- TaNb2HO3 (P4/mmm, #123): r²SCAN cell volume (Z = 1) 75.81 Å³, volume per atom 10.83 Å³
- Cs4ZrSnI12 (R-3m, #166): MACE-MPA-0 (machine-learned potential) cell volume (hexagonal axes) 2632 Å³, number of formula units Z 3, volume per atom 48.74 Å³
- LaPdAs (Cmcm): PET-OMat-S (machine-learned potential) cell volume 271.5 Å³, number of formula units Z 4
- Rb2MnCrO4 (I-4, #82): r²SCAN cell volume 271.4 Å³, number of formula units Z 2
- V6CN5 (P2/m, #10): r²SCAN cell volume 104.5 Å³, number of formula units Z 1
- Al2Si2O7 (C2/c, #15): r²SCAN+rVV10 cell volume (Z = 4) 458.9 Å³, volume per atom 10.43 Å³
- (AsClF2)(AsCl2F) (P1, #1): r²SCAN cell volume 209.0 Å³, number of atoms in the cell 8
- CrPt2 (Immm, #71): SevenNet-0 (machine-learned potential) (remark: not the ground state; doubtful: it relaxed to a cell whose proportions differ from the given one's by over 8%) cell volume 86.15 Å³, number of atoms in the cell 6
- ZnCdCu4Si2Se8 (Pm, #6): PBE cell volume 369.5 Å³, number of formula units Z 1
- Mn3Ge (Pm-3n, #223): r²SCAN cell volume (Z = 2) 112.1 Å³
- Mo2PtRh (I4/mmm, #139): optPBE-vdW cell volume 121.7 Å³, number of formula units Z 2, volume per atom 15.21 Å³
- In4C3 (R-3m): PET-MAD-S 1.6 (machine-learned potential) cell volume (hexagonal axes, Z = 3) 356.4 Å³
- WRuNi2 (P4/mmm): HSE06 cell volume 49.41 Å³, number of atoms in the cell 4
- YCuOSe (P4/nmm, #129): r²SCAN+rVV10 cell volume 129.0 Å³, number of atoms in the cell 8
- Sc2Cu2Ge3 (Cmcm, #63): r²SCAN cell volume 459.5 Å³, number of atoms in the cell 28
- TiO2-II (Pbcn, #60): LDA cell volume (Z = 4) 119.4 Å³
- TlAcSe2 (Amm2, #38): HSEsol cell volume 225.0 Å³, number of atoms in the cell 8
- Ba3MgO4 (R-3c, #167): rigid-ion Morse (force field) cell volume (hexagonal axes, Z = 6) 908.9 Å³
- TaSi6C5Ge2 (R3m): GFN1-xTB (tight binding) cell volume (hexagonal axes, 42 atoms) 627.1 Å³
- simple cubic Sb: PBE cell volume 30.13 Å³, number of atoms in the cell 1
- tungstenite (WS2) (P63/mmc, #194): SevenNet-l3i5+D3(BJ) (machine-learned potential) cell volume 105.1 Å³, number of atoms in the cell 6
- CaTi2O4-type MgCr2O4: HSE06 cell volume 260.1 Å³, number of atoms in the cell 28
- InGa5P3Sb2As (Pm, #6): PBEsol cell volume (Z = 1) 288.1 Å³
- La3In2Al3O12 (Ia-3d, #230): r²SCAN cell volume (Z = 8) 2109 Å³
- ordered Rb0.5Cs0.5InSe2 (P-6m2, #187): PET-OMAD-S (machine-learned potential) cell volume 231.2 Å³, number of atoms in the cell 8
- IrCo3 (P-6m2, #187): PBEsol cell volume 46.21 Å³, number of atoms in the cell 4
- Ag3O (P-31m, #162): BEEF-vdW cell volume (8 atoms) 131.0 Å³, volume per atom 16.38 Å³
- RuNiPtIn (F-43m, #216): MACE-MPA-0 (machine-learned potential) cell volume 243.7 Å³, number of atoms in the cell 16, volume per atom 15.23 Å³
- SnSi2 (P3m1): PET-OMAD-S (machine-learned potential) cell volume (6 atoms) 146.8 Å³
- InGaS3 (Cmc21, #36): BEEF-vdW cell volume (20 atoms) 483.9 Å³
- MnNiZnSn (P4mm, #99): PBE cell volume 60.56 Å³, number of atoms in the cell 4
- Li6CdIn5 (P3m1, #156): MACE-MPA-0 (machine-learned potential) cell volume (12 atoms) 238.2 Å³